We ran optB86b-vdW on CuPtLa₂N in P4/mmm, #123 and found that its unit cell volume is 99.39 Å³ and its number of atoms in the cell is 5.